DFT results

At the the study of adsorption in HSE06 (starting from r2SCAN's structures) level, a (1 1 2)-oriented Al2Pt2La surface [#129] shows an adsorption energy of O by HSE06 of -1.94 eV.